First-principles data

We ran LDA on ScTiN2 (R-3m) and found that its calculated E_gap is 0.0 eV. We ran r2SCAN on Cd3SiO5 (tricadmium silicate) (P4/nmm) and found that its C11 is 206 GPa, its C12 is 82.3 GPa, its C13 is 123 GPa, its C33 is 194 GPa, its C44 is 55.6 GPa and its C66 is 30.9 GPa. When LiNa3P2O7 (C222_1) (300 K) is calculated with r2SCAN, the κ_L along a is 1.2 W/m·K, the b-axis lattice thermal conductivity is 0.84 W/m·K and the lattice thermal conductivity κ_l in the c direction is 1.0 W/m·K. When Cu2Bi2O2SeS (P4mm) is calculated with r2SCAN (remark: signs depend on the cell's orientation), the clamped-ion electro-optic coefficient r33 is 0.19 pm/V, the clamped-ion electro-optic coefficient r13 is -0.03 pm/V and the clamped-ion electro-optic coefficient r51 is -0.03 pm/V.